Calculated properties

Q: What does HSE06 give for ZnIr2Sn2 in P-3m1?
A: The lowest ω_opt(Γ) (< 0 if imaginary) is 73.83 1/cm.

Q: What does r2SCAN+rVV10 give for I41/amd WB(001) on R3m InGaZnO4(11-20) (remark: this method failed a lab check: work of separation)?
A: The work of interfacial separation is 1.96 J/m^2.

Q: What does r2SCAN give for LaRh2GeSb in P4/nmm?
A: The distance between the nearest rhodium and germanium atoms is 2.49 Å, the distance between the nearest rhodium and antimony atoms is 2.60 Å and the distance between the nearest lanthanum and germanium atoms is 3.26 Å.

Task: estimate the SG4 result for Ni3InSn2 in P6/mmm ((0001)-plane biaxial strain: +3%) (remark: without LO-TO splitting).
Answer: highest Γ-point phonon frequency 254 1/cm

Task: estimate the r2SCAN result for Y3CSe2 in Fddd.
Answer: EFG Vzz (C) 0.23 ×10²¹ V/m² and ηQ(C) 0.11

Task: estimate the r2SCAN + SOC result for GeS in P21/m (remark: The undoped crystal's own electrons and holes change the coefficient by 10 μV/K or more up to 10¹⁹ per cm³ at 600 K and up to 10¹⁹ at 900 K, and the second set's often at heavier doping and lower temperature too. Those values hang on the gap, and on giving electrons and holes the same relaxation time. r2SCAN usually makes a gap too narrow. HSE06 gives these bands a gap of 0.47 eV).
Answer: Seebeck coeff. (intrinsic, 3rd most conductive direction, 300 K) 181 μV/K, Seebeck coeff. (intrinsic, 3rd most conductive direction, 600 K) 114 μV/K and Seebeck coeff. (intrinsic, 3rd most conductive direction, 900 K) 81 μV/K

Q: What does GAM give for Mg2In2Br5Cl in I4/mmm?
A: The V/N is 30.9 Å^3/atom.

Q: What does HSE06 give for BaAu2Sn2 in I4/mmm?
A: The lowest ω_opt(Γ) (< 0 if imaginary) is 46.15 1/cm.

Q: What does r2SCAN give for CaY2SnO6 in R3?
A: The average Bader volume per Ca atom is 11.7 Å³, the average Bader volume per Y atom is 12.9 Å³, the average Bader volume per Sn atom is 10.4 Å³ and the average Bader volume per O atom is 15.1 Å³.

Task: estimate the HSE06 result for BeHI in Cmc21.
Answer: computed bandgap energy 4.83 eV

Q: What does r2SCAN give for Cu2ZnGeSe2S2 in Pmn21?
A: The elastic stiffness C11 is 125 GPa, the elastic stiffness C12 is 53.7 GPa, the elastic stiffness C13 is 40.2 GPa, the elastic stiffness C22 is 117 GPa, the elastic stiffness C23 is 41.5 GPa and the elastic stiffness C33 is 151 GPa.

Q: What does r2SCAN+U+rVV10 give for TlGeVI6 in P312?
A: The m* of holes parallel to the (001) plane is 3.5 m₀ and the hole effective mass along [001] is 4.0 m₀.